{"formula": "Ti12GaSn3", "sg": "Pmmm, No. 47", "xc": "r2SCAN", "DOS at the Fermi level (SOC included) [per eV per atom]": 0.82}
{"formula": "hexagonal NdGa2(10-11)/hexagonal LiO(10-10) stack", "xc": "r²SCAN+rVV10", "shortest film–substrate distance [Å]": 1.85, "interface dipole potential step ΔV [eV]": 1.70}
{"formula": "MgO", "sg": "Fm-3m", "case": "F on O's site next to Li on Mg's site", "xc": "PBE0", "binding energy Eb (energy released on pairing) for F_O (q = +1) + Li_Mg (q = -1) ⇌ (F_O-Li_Mg) (q = 0) [eV]": 0.77}
{"formula": "FeNi4Al6", "sg": "Immm, No. 71", "case": "double counting: fixed, bands: pbesol, kelvin: 600", "xc": "PBEsol+DMFT at 600 K with a fixed double counting, paramagnetic", "gap in the paramagnetic DMFT spectral function [eV]": 0.0, "m*/m_band (DMFT)": 1.36, "DMFT electronic specific heat coefficient per formula unit [mJ/(mol K²)]": 13.5, "largest persistent on-site moment along one axis in the paramagnetic DMFT solution [μB]": 0.43, "largest equal-time local moment along one axis in DMFT [μB]": 1.69}
{"formula": "CrOF3", "sg": "P41, No. 76", "xc": "r²SCAN+U", "m*_DOS (electrons) [mₑ]": 5.6, "effective density of states at the conduction band edge at 300 K [cm^-3]": 3.3e+20, "energy distance to the next-lowest conduction band with the same spin orientation [eV]": 0.00, "energy separation to the opposite-spin conduction band minimum [eV]": 0.84, "hole effective mass mp* [mₑ]": 23, "density-of-states mass md* for holes [mₑ]": 15}
{"formula": "As3P", "sg": "Cmcm, No. 63", "xc": "r2SCAN", "real part of the dielectric function at 633 nm": 6.3, "absorptive part ε2 of the complex permittivity for 633 nm light": 22}
{"formula": "hexagonal MnAs(10-10)/cubic SiC2N4(110) stack", "xc": "r²SCAN+rVV10", "shortest film–substrate distance [Å]": 1.98, "interface dipole potential step ΔV [eV]": 0.155}
{"formula": "ZnBeSe2", "sg": "P-4m2, No. 115", "case": "(100) face", "xc": "r2SCAN", "E_surf [J/m²]": 0.5}
{"formula": "YPt5Al2", "sg": "I4/mmm", "case": "(101) surface, ending in half a plane of Pt over Pt and Al", "xc": "r2SCAN", "work function [eV]": 4.7}
{"formula": "BiCuO2", "sg": "C2/m, No. 12", "xc": "r2SCAN", "hull distance [meV atom⁻¹]": 100, "cohesive energy [eV/atom]": 3.88, "ρ [g/cc]": 7.35, "ΔEf with SOC [eV/atom]": -0.806}
{"formula": "Cs2LiAl3F12", "sg": "R-3m", "case": "holes", "xc": "HSE06 + spin-orbit coupling", "remark": "The holes are so heavy that they may hop rather than move in bands, which the calculation assumes", "thermopower S with 1e+18 carriers/cm³ at 900 K [uV/K]": 935, "thermopower S with 1e+19 carriers/cm³ at 900 K [uV/K]": 737, "thermopower S with 1e+20 carriers/cm³ at 900 K [uV/K]": 538, "thermopower S with 1e+21 carriers/cm³ at 900 K [uV/K]": 340}
{"formula": "rhombohedral Bi", "sg": "R-3m", "case": "-1.5% uniaxial strain along [1-100]", "xc": "HSE06", "lowest optical-branch frequency at the BZ center (negative for an imaginary mode) [cm^-1]": 92.94}